Computed values

r²SCAN+U run on magnesium tungsten oxide (MgW₄O₁₂) (space group P-42m, #111) finished: sizes of spin moments (with spin-orbit coupling, W) = 0.21 μB